Simulation summary

| crystal | symmetry | case | method | remark | result |
|---|---|---|---|---|---|
| LaScP | I4/mmm | - | PET-OMAD-S (machine-learned potential) | - | lowest optical phonon at the zone centre (negative if imaginary) 107.9 cm⁻¹ |
| LiBr7 | P-1 | - | r²SCAN+rVV10 | - | bulk modulus 13 GPa |
| Bi2Te3O10 | C2/c | - | DFT (r2SCAN) | - | volume 16 Å³/atom |
| BaCa2(AsO4)2 | R-3 | gap: HSE06, wavelength: 589, thickness: 500 | an independent-particle absorption spectrum (r²SCAN, shifted to HSE06's gap) | - | calculated height of the onset of absorption above the band gap 0.15 eV; refractive index at 589 nm 1.80; birefringence at 589 nm 0.004 |
| WZnAl2 | I-4m2 | at 10 GPa | HISS | - | lowest optical phonon at the zone centre (negative if imaginary) 160.3 cm⁻¹ |
| orthorhombic PdGe(101)/tetragonal Ba4As2O(110) stack | - | - | r²SCAN+rVV10 with HSE06 band edges | this method failed a lab check: a barrier's change between two metals on one substrate | electron barrier 0.77 eV; hole barrier 0.37 eV |
| NiIrSe4 | P2/m | - | r²SCAN+rVV10 | - | bulk modulus 69 GPa |
| C19H16O2 | P21 | - | r²SCAN+rVV10 | - | electrons per atom (filled shells, C 2p) 2.8; band centre from the valence band top (filled shells, C 2p) -4.71 eV; electrons per atom (filled shells, H 1s) 0.7; band centre from the valence band top (filled shells, H 1s) -5.61 eV; electrons per atom (filled shells, O 2p) 4.5; band centre from the valence band top (filled shells, O 2p) -3.79 eV |